| Crystal | Space group | Functional | Result |
|---|---|---|---|
| Cs₃F₇La | Cm | DFT-r2SCAN | E_above_hull 72 meV/atom; atomization energy per atom 4.29 eV per atom; mass per unit volume 4.05 g/cc |
| BaHg2F8 | I422 | DFT-r2SCAN | E_above_hull 18 meV/atom; atomization energy per atom 2.97 eV per atom; mass per unit volume 5.73 g/cc; heat of formation with spin-orbit effects included -2.070 eV per atom |
| ClP₃Zn₂ | C2/c | DFT-r2SCAN | E_above_hull 44 meV/atom; atomization energy per atom 2.95 eV per atom; mass per unit volume 3.71 g/cc |
| Cu₂In₂O₅ | Pna2₁ | DFT-r2SCAN | E_above_hull 25 meV/atom; atomization energy per atom 4.32 eV per atom; mass per unit volume 6.77 g/cc |
| Ca₄STe₃ | P2/c | r2SCAN+rVV10 | E_above_hull 45 meV/atom; atomization energy per atom 4.45 eV per atom; mass per unit volume 4.03 g/cc; heat of formation with spin-orbit effects included -2.015 eV per atom |
| F₅KRh | Imma | DFT-r2SCAN | E_above_hull 15 meV/atom; atomization energy per atom 3.71 eV per atom; mass per unit volume 3.52 g/cc |
| I₁₀La₆Tc | P1̄ | r2SCAN+rVV10 | E_above_hull 4 meV/atom; atomization energy per atom 4.22 eV per atom; mass per unit volume 5.16 g/cc; heat of formation with spin-orbit effects included -1.467 eV per atom |
| Ca₂MoO₆Sc | C2/m | r2SCAN+U | E_above_hull 14 meV/atom; mass per unit volume 4.33 g/cc |